| Compound | Symmetry | Functional | Enthalpy of formation [eV/atom] |
|---|---|---|---|
| NbCuO3 | P-1, #2 | r2SCAN | -2.1 |